Calculated properties

CaRh₂Ga₉ [P6/mmm] | r2SCAN meta-GGA | mean atomic volume: 18.0 Å³/atom
VFe4Au [F-43m] | r2SCAN meta-GGA | interband part of Im ε(ω) at a photon energy of 3 eV: 17 | interband part of Im ε(ω) at a photon energy of 5 eV: 7.0
HfIr₂Au [P4/mmm] | r2SCAN meta-GGA | lightness (L*): 77 | a* coordinate in CIELAB color space: 3 | CIELAB b*: -5 | chroma C*: 6
cubic Rb₂O (111) grown on hexagonal WSe₂ (0001) | r2SCAN+rVV10 | work of separation per unit area: 0.317 J/m² | minimum distance across the interface d_min: 3.43 angstrom | interface dipole: -2.26 eV
KEuGeS₄ [P2₁] | HSEsol | calculated minimum direct energy gap: 1.01 eV; vs observed: band gap 1.71 eV (monoclinic)
Sr2Cr3As2O2 [I4/mmm], no spin | r2SCAN meta-GGA | calculated Eg: 0.00 eV
LaYRuPd [F4̄3m] | r2SCAN meta-GGA | ωp: 3.54 eV | square root of the mean-square Fermi velocity: 3.93 ×10⁵ m/s | ρ0λ product: 17.5 ×10⁻¹⁶ Ω m²
Ni2In-type CaH2 [P63/mmc], holes | HSE06+SOC | highest power factor normalised by the relaxation time at 300 K: 4.6 ×10¹⁰ W/(m K² s) | highest power factor normalised by the relaxation time at 600 K: 11 ×10¹⁰ W/(m K² s) | highest power factor normalised by the relaxation time at 900 K: 19 ×10¹⁰ W/(m K² s)